Ti3Ir2NiAl3 (space group P-62m) was studied in PBEsol, where its conventional cell volume equals 130.5 Å³, its number of atoms in the cell equals 9 and its volume per atom equals 14.50 Å³. SrY2O4 (space group Cmcm) was studied in r2SCAN, where its unit cell volume (Z = 4) equals 416.8 Å³. Sb2SSeTe (space group P21/m) was studied in HSE06+D3(BJ), where its unit cell volume (10 atoms) equals 267.9 Å³ and its volume per atom equals 26.79 Å³. Within PET-MAD-S 1.6+D3(BJ) (machine-learned potential), WMoSe4 (space group P-3m1) is found to have a unit-cell volume of 249.3 Å³, a number of formula units Z of 2 and a volume per atom of 20.77 Å³. body-centered orthorhombic BeH2 was studied in r2SCAN+rVV10, where its volume of the unit cell equals 275.4 Å³ and its number of atoms in the cell equals 36. Within r2SCAN, LiBa2Y2Os6Si6 (space group I4/mmm) is found to have a volume of the unit cell (34 atoms) of 716.0 Å³ and a volume per atom of 21.06 Å³. HfPdGa (space group P-6m2) was studied in PBEsol, where its cell volume V equals 49.36 Å³ and its number of atoms in the cell equals 3. In2BiSe (space group R-3m) was studied in MS-B86bl, where its cell volume V (hexagonal axes, Z = 3) equals 335.2 Å³.